We ran r²SCAN on elpasolite ScKCs$_{2}$Cl$_{6}$ and found that its V/N is 32 Å³ per atom.